Simulation summary

## hexagonal Nb2MnCo3 (P6_3/mmc)
r2SCAN results
enthalpy of formation: -0.08 eV per atom

## trigonal Ca3Cu2Zn2P4 (P-3m1), n-type conduction
HSE06 + spin-orbit coupling results
thermopower S with 1e+18 carriers/cm³ at 300 K: -550 μV K⁻¹
thermopower S with 1e+19 carriers/cm³ at 300 K: -353 μV K⁻¹
thermopower S with 1e+20 carriers/cm³ at 300 K: -171 μV K⁻¹
thermopower S with 1e+21 carriers/cm³ at 300 K: -64 μV K⁻¹

## InGa2BSb4 (Pm), +3% biaxial strain in the (001) plane, other dimensions held
PBEsol results
lowest Γ-point phonon frequency excluding acoustic modes (imaginary reported as negative): 36.81 cm-1

## monoclinic RbMn2Br6 (C2/m)
r2SCAN+U+rVV10 results
distance between the nearest manganese and bromine atoms: 2.48 Å
distance between the nearest rubidium and bromine atoms: 3.39 Å

## monoclinic Ca2NiPtO6 (P2_1/c)
r2SCAN+U results
Fermi-level spin polarization: 96 %

## monoclinic BaTa2N4 (Cc)
r2SCAN results
static k value: 11.8

## tetragonal CaMg8Ir4 (I4/mmm)
r2SCAN results
unscreened Drude plasma frequency ħω_p: 3.90 eV
smallest principal Drude plasma energy ħω_p: 3.47 eV
lowest plasmon frequency: 11.19 eV
−ε′/ε″ (633 nm): 0.22
solar absorptance of an opaque sample: 42 %
fraction of daylight transmitted by a 10-nm-thick film: 36 %

## tetragonal Pd9ZnIn2 (P4/mmm)
r2SCAN results
average QTAIM charge of Pd: -0.25 e
average QTAIM charge of Zn: 0.57 e
average QTAIM charge of In: 0.85 e

## monoclinic CuHF3 (P2_1/c)
r2SCAN+U results
Cu 3d orbital occupancy per atom: 9.1
DOS-weighted average of E − E_VBM over occupied Cu 3d states: -2.56 eV
H 1s orbital occupancy per atom: 0.3
DOS-weighted average of E − E_VBM over occupied H 1s states: -6.90 eV
F 2p orbital occupancy per atom: 5.7
DOS-weighted average of E − E_VBM over occupied F 2p states: -2.93 eV

## orthorhombic Ca8Rh3Pd2 (Cmmm)
r2SCAN results
absorptive part of the interband relative permittivity at 3 eV: 6.5
absorptive part of the interband relative permittivity at 5 eV: 4.3

## monoclinic MnSe2O5 (C2/c)
r2SCAN+U results
E_hull: 0.0 meV atom⁻¹
mass density: 4.27 g/cm^3
experiment: MnSe2O5 (ZnSe2O5 type, Pbcn): density = 4.2 g/cm³ (single crystal)

## cubic SrScIr4 (F-43m), in the SrYIr4 lattice
r2SCAN results
lowest Γ-point phonon frequency excluding acoustic modes (imaginary reported as negative): 38.88 cm-1

## monoclinic Ba6Te3SeS2 (C2/m), Ba-site vacancy (VBa), 8j position, fractional coordinates 0.25, 0.33, 0.73, at the defect's most favourable allowed chemical potentials
r2SCAN+rVV10 with HSE06 band edges results
formation energy for EF in the middle of the band gap: 1.33 eV

## tetragonal Ni15PdSb4 (P4/mmm)
r2SCAN results
μ_Pd: 0.16 μB

## rhombohedral Sb4Te3 (R-3m)
r2SCAN+rVV10 results
Bader volume averaged over Sb sites: 28.8 Å3
Bader volume averaged over Te sites: 36.6 Å3

## (112) orthorhombic V3B4 surface (Immm), terminated by B over VB
r2SCAN results
WF: 4.72 eV

## rhombohedral SrLa2Ag2Al7 (R-3m)
r2SCAN results
atomic volume: 21.4 Å³ per atom

## K3AlBi2 (Ibam)
HSE06 results
calculated bandgap energy: 0.83 eV

## C15H10ClNOS2 (P-1)
r2SCAN + spin-orbit coupling results
VB spin splitting: 0.00 meV
linear-in-k valence-band spin-splitting parameter: 0.00 eV Å
CB spin splitting: 0.00 meV
spin-splitting parameter α of the conduction band: 0.00 eV Å

## monoclinic V2Fe (C2/c), in the Mn2Fe lattice
PBEsol results
lowest Γ-point phonon frequency excluding acoustic modes (imaginary reported as negative): -143.2 cm-1

## orthorhombic InAlS3 (Cmc2_1)
r2SCAN+rVV10 results
mean on-site interatomic force constant (IFC) for In: 132 N/m
mean on-site interatomic force constant (IFC) for Al: 199 N/m
mean on-site interatomic force constant (IFC) for S: 140 N/m

## VP2O6 (C2/c)
r2SCAN+U results
magnetic moment: 0.00 Bohr magnetons per atom

## triclinic magnesium molybdate (MgMoO4) (P-1)
HSE06 results
magnetic moment: 0.00 Bohr magnetons per atom

## TaNbCAs (P-3m1)
r2SCAN results
electronic DOS at the Fermi energy: 0.31 per eV per atom